With r²SCAN+D3(BJ), we obtain for RbLiZnO2 (I-4m2) a unit cell volume of 136.8 Å³ and a number of formula units Z of 2.
With r2SCAN, we obtain for Nb3TiCN3 (P4mm) a unit cell volume (8 atoms) of 84.74 Å³ and a volume per atom of 10.59 Å³.
With r²SCAN+rVV10, we obtain for Sr3Te4 (C2/m) a volume of the conventional unit cell of 537.7 Å³, a number of formula units Z of 2 and a volume per atom of 38.41 Å³.
Calculations on AlAsO4 (I-4) with r2SCAN yield a volume of the unit cell (Z = 2) of 195.6 Å³ and a volume per atom of 16.30 Å³.